Computed values

formula, space group, theory, magnetic moment per atom [μB per atom]
ordered ZnTe0.8Se0.2, #82, HSEsol, 0.00